Calculated properties

r2SCAN+rVV10 gives C₁₁H₁₅BO₃ (space group P-1, #2) an E_hull of 150 meV atom⁻¹, a cohesive energy per atom of 4.85 eV atom⁻¹ and a mass density of 1.39 g/cm3.

r2SCAN+rVV10 gives KS₃ (space group P2₁/c, #14) an E_hull of 1 meV atom⁻¹, a cohesive energy per atom of 3.17 eV atom⁻¹ and a mass density of 2.11 g/cm3. Experiment gives KS3 (phase not stated) a density of 2.287 g/cm³ (X-ray density).

HSE gives AgCu₂Au (space group P4/mmm, #123) a Debye temperature (elastic) of 220.8 K.

r²SCAN predicts that MgNaF₃ (space group Pnma, #62) (remark: without LO-TO splitting) has a highest phonon wavenumber at q = 0 (without LO–TO splitting) of 500 1/cm.

HSE gives K2BaZn3F12 (space group R-3m) a calculated band gap in one spin channel of 8.15 eV.

r2SCAN+U predicts that V₂SrO₅ (space group Pmmn, #59) (at 600 K) has a phononic part of the thermal conductivity of 3.8 W/(m·K), a lattice thermal conductivity κ_pure of isotopically pure material of 3.8 W/(m·K), a polycrystalline lattice thermal conductivity (100 nm grain size) of 3.1 W/(m·K), a lattice thermal diffusivity (D_lat) of 1.3 mm²/s, a volumetric heat capacity at constant volume of 2.84 MJ/(m³ K) and an anharmonic phonon linewidth as a percentage of phonon frequency (weighted by heat capacity) of 3.3.

ensemble Monte Carlo (on r2SCAN's valleys corrected by HSE06, with an input set by hand) gives ordered Ga₀.₅Al₀.₅N (space group P3m1, #156) (bands: hse06, direction: fastest, kelvin: 300, field: 300, length: 50, alpha: 0.52) (remark: with an input chosen by hand) a peak drift velocity vp of electrons of 2.79 10⁷ cm/s, an E-field to attain 90% of max. electron velocity of 210 kV/cm, an electric field at peak electron drift velocity of 310 kV/cm, an electron velocity roll-off from the peak field Ep to 2E_p of 31 %, an electron drift velocity at 300 kV/cm of 2.79 10⁷ cm/s and an average carrier energy for electrons under a 300 kV/cm applied field of 0.414 eV.

PET-OMat-S (machine-learned potential) predicts that AlIn₂P₂As (space group P-3m1, #164) has a lowest zone-centre optic mode frequency (negative when imaginary) of 62.38 1/cm.

r²SCAN gives NaPuO₅C (space group P6₃/mmc, #194) a conduction-band density-of-states effective mass of 14 m_e, a conduction band effective density of states Nc at 300 K of 1.3e+21 cm⁻³, an energy distance to the next-lowest conduction band with the same spin orientation of 0.00 eV, a hole mass of 39 m_e, a hole density-of-states effective mass of 30 m_e and a valence-band effective DOS at 300 K of 4.1e+21 cm⁻³.

GGA-PBEsol gives CsRb3S2 (space group P-4m2) an εs of 6.6.

r²SCAN gives GaMg₅Y₆ (space group Cmmm, #65) an Y 4d PDOS per atom integrated over occupied states of 2.4, a normalized first moment of the occupied Y 4d projected density of states about EF of -1.19 eV, a Ga 4s PDOS per atom integrated over occupied states of 1.3, a normalized first moment of the occupied Ga 4s projected density of states about EF of -6.16 eV, a Ga 4p PDOS per atom integrated over occupied states of 2.8 and a normalized first moment of the occupied Ga 4p projected density of states about EF of -1.73 eV.

r²SCAN gives YCa₂SbO₆ (space group Pc, #7) a nearest-neighbour bond length d(Sb–O) of 1.97 Å, a nearest-neighbour bond length d(Ca–O) of 2.24 Å and a nearest-neighbour bond length d(Y–O) of 2.24 Å.

r2SCAN+rVV10 predicts that CeSe2S (space group P21/m) has a S 3p-band center vs. VBM (occupied states) of -2.24 eV.

r²SCAN predicts that AgSc₃ (space group Imma, #74) has an unscreened Drude ħω_p of 1.47 eV, a lowest of the three principal unscreened plasma energies of 1.31 eV, a lowest-energy plasmon of 12.29 eV, a negative of the ratio of the real to the imaginary part of the permittivity at 633 nm of 0.14, a solar absorptance at zero transmittance of 46 % and a luminous transmittance T_lum for a 10 nm thin film of 32 %.

r²SCAN predicts that AlZn₂Zr₃ (space group P4/mmm, #123) has a R(450 nm) of 51 %, a R(550 nm) of 51 %, a R(633 nm) of 53 % and a R(650 nm) of 53 %.

r²SCAN gives Pt₃Zr₂ (space group Cmcm, #63) an Im ε_inter at ħω = 0.5 eV of 56, an Im ε_inter at ħω = 0.75 eV of 31, an Im ε_inter at ħω = 1 eV of 24, an Im ε_inter at ħω = 1.25 eV of 25, an Im ε_inter at ħω = 1.5 eV of 16 and an Im ε_inter at ħω = 2 eV of 11.

r2SCAN with HSE06 band edges gives Ag vacancy in delafossite AgAlO2 (space group R-3m) (in equilibrium with the phases into which the crystal would decompose) a formation energy for EF in the middle of the band gap of 0.83 eV.

r2SCAN + SOC gives electrons in Hf2Pt2GaSb (space group I-42d) (remark: The undoped crystal's own electrons and holes change the coefficient by 10 μV/K or more up to 10¹⁸ per cm³ at 900 K, and the second set's often at heavier doping and lower temperature too. Those values hang on the gap, and on giving electrons and holes the same relaxation time. HSE06 gives these bands a gap of 1.20 eV) a thermopower at 900 K for a doping level of 1e+18 cm⁻³ of -510 μV K⁻¹, a thermopower at 900 K for a doping level of 1e+19 cm⁻³ of -518 μV K⁻¹, a thermopower at 900 K for a doping level of 1e+20 cm⁻³ of -326 μV K⁻¹ and a thermopower at 900 K for a doping level of 1e+21 cm⁻³ of -148 μV K⁻¹.

r²SCAN gives BiCsO₂ (space group C2/c, #15) an E_hull of 0.0 meV atom⁻¹, a cohesive energy per atom of 3.62 eV atom⁻¹, a mass density of 6.32 g/cm3 and a formation energy with SOC of -1.366 eV atom⁻¹.

r²SCAN gives Ba2Zr2Si3O12 (space group P213) a mass density of 4.42 g/cm3.

r2SCAN+rVV10 predicts that K3TaBr8 (space group P63mc) has a K-site Vzz of -2.03 ×10²¹ V/m², an EFG asymmetry parameter η at the K site of 0.09, an absolute value of the nuclear quadrupole coupling constant of potassium of 2.96 MHz, a highest K NQR frequency of 1.48 MHz, a Ta-site Vzz of -0.82 ×10²¹ V/m² and an EFG asymmetry parameter η at the Ta site of 0.00.

r2SCAN+U predicts that PdNi₃K₂F₁₂ (space group R-3m, #166) has a ⟨μ_spin(Ni)⟩ including induced moments of 2 Bohr magnetons.

r2SCAN+rVV10 gives ZrLi₂Cl₆ (space group P-31m, #162) an elastic shear modulus of 11 GPa and a Young's modulus of 27 GPa.

r2SCAN+rVV10 predicts that CsSb₂Br₇ (space group P-1, #2) has a formation enthalpy of -0.98 eV atom⁻¹.

r2SCAN+rVV10 gives Ga₂Ba₄O₇ (space group P2₁/c, #14) a net magnetic moment μ of 0.00 μB/atom.

r²SCAN gives a (11-21)-oriented Al₃Ag₂Ca surface (space group P6/mmm, #191) a surface energy σ of 1.08 J/m².

r2SCAN + SOC predicts that C₁₂H₁₂Br₂N₈ (space group C2/c, #15) has a magnitude of the valence-band spin splitting of 0.00 meV, a k-linear spin-splitting coefficient of the valence band of 0.00 eV Å, a conduction-band spin splitting Δc of 0.00 meV and a k-linear conduction-band spin-splitting coefficient of 0.00 eV Å.

r²SCAN predicts that Ag₅TeO₅ (space group C2/m, #12) has a plasma energy of 1.86 eV, a Fermi velocity vF (rms) of 5.20 ×10⁵ m/s, a λ × ρ0 of 75.6 ×10⁻¹⁶ Ω m², a smallest principal plasma frequency of 0.73 eV, a Drude plasma energy (maximum over directions) of 2.97 eV and a best-axis ρλ of 29.7 ×10⁻¹⁶ Ω m².

GGA-PBEsol predicts that Ti₃LiN₄ (space group Pm-3m, #221) has a resistivity of a square wire of width 8 nm at 300 K of 27.8 uOhm cm.

HSE gives NbPt (space group Pm-3m) a formation enthalpy of -0.33 eV atom⁻¹.

r²SCAN predicts that BeInAlS4 (space group I-4) has a nearest-neighbour bond length d(Be–S) of 2.12 Å, a nearest-neighbour bond length d(Al–S) of 2.26 Å and a nearest-neighbour bond length d(In–S) of 2.48 Å.

r2SCAN+rVV10 predicts that TcKBr₆Cl (space group P1, #1) has an electron effective mass m* of 13.00 m_e.